Zr3C2N [C2/c] by r²SCAN → 4d-projected electron count per Zr site in the occupied bands 2.6, band center ε_4d − E<sub>F</sub> of occupied Zr states -3.83 eV, 2p-projected electron count per C site in the occupied bands 3.3, band center ε_2p − E<sub>F</sub> of occupied C states -3.21 eV, 2p-projected electron count per N site in the occupied bands 4.2, band center ε_2p − E<sub>F</sub> of occupied N states -4.57 eV
Co<sub>4</sub>Ga [R-3m, no. 166] by r²SCAN → G-modulus 86 GPa, E-modulus 223 GPa
Ba<sub>3</sub>B<sub>2</sub>Se<sub>6</sub> [C2/m, no. 12] by r2SCAN+rVV10 → maximum phonon frequency 764 1/cm, highest LO phonon frequency at Γ 761 1/cm, mean vibrational frequency 197 1/cm, T<sub>D</sub> derived from the average phonon frequency 377 K, width of the widest forbidden frequency range between phonon bands 260 1/cm, zero-point energy (ZPE) 36.6 meV/atom
Ca<sub>6</sub>Ni<sub>2</sub>Sn [Immm, no. 71] by r²SCAN → L* 75, CIE a* 2, CIELAB yellow-blue coordinate b* -3, CIELAB chroma C* 4
La3NS3 [Pnma] by r²SCAN → effective mass of electrons 0.64 mₑ
HfIr<sub>3</sub>Ga<sub>2</sub> [P4/mmm, no. 123] by r²SCAN → real part of the dielectric function at 633 nm 10, ε<sub>2</sub> at 633 nm 18
TiWO4 [P2/m] by r2SCAN+U → elastic tensor component C<sub>11</sub> 311 GPa, elastic tensor component C<sub>12</sub> 194 GPa, elastic tensor component C<sub>13</sub> 220 GPa, elastic tensor component C<sub>22</sub> 343 GPa, elastic tensor component C<sub>23</sub> 190 GPa, elastic tensor component C<sub>33</sub> 320 GPa
LaAu11Zn [C2/m] by r²SCAN → electric field gradient V<sub>zz</sub> at La -0.55 ×10²¹ V/m², asymmetry parameter η of the La EFG tensor 0.55, magnitude of C<sub>Q</sub>(La) 2.75 MHz, max. NQR freq. (La) 0.571 MHz, electric field gradient V<sub>zz</sub> at Zn -4.97 ×10²¹ V/m², asymmetry parameter η of the Zn EFG tensor 0.55
CaBeO<sub>2</sub> [P3<sub>1</sub>21, no. 152] by r²SCAN → energy above hull (E<sub>hull</sub>) 33 meV/atom, cohesive energy 5.96 eV/atom, volumetric mass density 3.21 g/cm^3
Ca<sub>3</sub>Pd<sub>7</sub>P<sub>4</sub> [C2/m, no. 12] by r²SCAN → PDOS(E<sub>F</sub>) of calcium 3d orbitals per eV per atom of Ca 0.23, PDOS(E<sub>F</sub>) of palladium 4d orbitals per eV per atom of Pd 0.37, PDOS(E<sub>F</sub>) of phosphorus 3p orbitals per eV per atom of P 0.57
Sc5AgSe8 [I-4] by SCAN0 → calculated E<sub>g</sub> (direct) 2.318 eV
1T-SnSe2 [P-3m1], Sn on Se's site by r2SCAN+rVV10 with HSE06 band edges (remark: further charges may be stable) → ε(4+/2+) − E<sub>v</sub> 0.94 eV, E<sub>c</sub> − ε(4+/2+) 0.36 eV
GeSi<sub>2</sub> [P-3m1, no. 164], +3% biaxial strain in the (0001) plane by SCAN+rVV10 → strain energy per atom 23.20 meV/atom, mean in-plane stress σ<sub>∥</sub> (positive = tensile) 5.887 GPa
Na<sub>2</sub>Ga<sub>2</sub>O<sub>3</sub> [C2/m, no. 12] by r2SCAN shifted to the HSE06 gap → refractive index at 589 nm for light polarized along b 1.92, refractive index at 589 nm in a direction 3° from the a axis 1.92, n (λ = 589 nm, E nearly ⊥ ab) 1.96
Li<sub>2</sub>UZr<sub>2</sub>S<sub>6</sub> [C2/m, no. 12] by r²SCAN → maximum ρλ over the transport axes 85.1 ×10⁻¹⁶ Ω m²
Fe<sub>3</sub>Ni<sub>4</sub>Ir [C2/m, no. 12] by r²SCAN → relative change in magnetic moment per unit volumetric strain, (dM/M)/(dV/V) 0.52, bulk modulus B 215 GPa
rhombohedral Sb [R-3m] by rev-vdW-DF2 → volumetric mass density 6.45 g/cm^3, D(E<sub>F</sub>) 0.08 per eV per atom; vs experimental value: density = 6.69 g/cm³ (hexagonal, 293 K)
BaZnP2O7 [P-1] by r²SCAN → Fröhlich coupling constant α for electrons 3.24, polaron binding energy E<sub>pol</sub> (electron) 156 meV, conduction-band polaron mass 1.1 mₑ, valence-band Fröhlich constant 11.5, mean longitudinal optical phonon energy 46 meV
Ta<sub>4</sub>Ir<sub>5</sub>Sb<sub>5</sub> [I-4, no. 82] by r²SCAN → in-plane (ab) hole effective mass 1.3 mₑ, hole mass parallel to the c-axis 0.58 mₑ
Tl<sub>2</sub>ZrBr<sub>6</sub> [R-3, no. 148] by r2SCAN+rVV10 → energy above hull (E<sub>hull</sub>) 5 meV/atom, cohesive energy 3.53 eV/atom, volumetric mass density 5.69 g/cm^3, ΔE<sub>f</sub> with SOC -1.314 eV/atom
monoclinic SnHgAg2Te2Se2 [C2], electron carriers by r2SCAN + spin-orbit coupling (remark: The undoped crystal's own electrons and holes change the coefficient by 10 μV/K or more up to 10¹⁸ per cm³ at 300 K, up to 10¹⁹ at 600 K and up to 10¹⁹ at 900 K, and the second set's often at heavier doping and lower temperature too. Those values hang on the gap, and on giving electrons and holes the same relaxation time. r2SCAN usually makes a gap too narrow. HSE06 gives these bands a gap of 0.32 eV) → thermopower at 600 K for a doping level of 1e+18 cm⁻³ -94 μV K⁻¹, thermopower at 600 K for a doping level of 1e+19 cm⁻³ -129 μV K⁻¹, thermopower at 600 K for a doping level of 1e+20 cm⁻³ -103 μV K⁻¹
CaTa2O6 [P42/mnm] by r²SCAN → Pugh's ductility index (B/G) 2.31, speed of longitudinal sound waves 6.39 km/s, shear-wave speed c<sub>s</sub> 3.35 km/s, mean acoustic wave velocity 3.75 km/s, Θ<sub>D</sub> 480 K, κ<sub>L</sub>,min 1.3 W m-1 K-1
Pm-3m ScAl3(110) on I4/mmm Th2N2Te(103) by r2SCAN+rVV10 → shortest interatomic distance across the interface 1.96 Å, interfacial dipole 0.78 eV
Li7O2I3 [I4/mmm], on the lattice of Li7O2Br3 by PET-OMat-S (machine-learned potential) → wavenumber of the lowest-lying optical phonon at the Brillouin zone centre (negative if imaginary) 50.15 1/cm
Mg<sub>2</sub>CuInS<sub>4</sub> [I-42m, no. 121] by HSE → calculated E<sub>g</sub> (direct) 2.493 eV, harmonic average of the effective mass of holes over crystal directions 0.712 mₑ
Ba<sub>2</sub>AlGaSn<sub>2</sub>H<sub>2</sub> [P3m1, no. 156] by MACE-MPA-0 (machine-learned potential) → heat of formation -0.52 eV/atom
PtNiAgAl<sub>3</sub> [P4mm, no. 99], on the lattice of PtNiCuAl3 by MACE-MPA-0 (machine-learned potential) (remark: without LO-TO splitting) → ω<sub>max</sub>(Γ) 401 1/cm
SrCuCrS3 [Cmcm], at 300 K by r²SCAN → frequency at 50% cumulative lattice thermal conductivity for 100 nm grains 77 1/cm, frequency at 90% cumulative lattice thermal conductivity for 100 nm grains 181 1/cm
rhombohedral TcIn22Sc8NiS48 [R3] by r²SCAN → atomic volume 21.7 Å3/atom
ZnGaAlO<sub>4</sub> [Imma, no. 74], hydrogen interstitial defect by r2SCAN with HSE06 band edges → ε(+/-) − E<sub>v</sub> 4.29 eV, E<sub>c</sub> − ε(+/-) 0.80 eV
Mg14CdFeSi8O32 [P-1] by r2SCAN+U → heat of formation -3.03 eV/atom
Zn<sub>3</sub>Mn<sub>2</sub>Ta<sub>4</sub>O<sub>16</sub> [P1, no. 1] by HSE → largest absolute integrated magnetization in any Mn atomic sphere 3.34 μ_B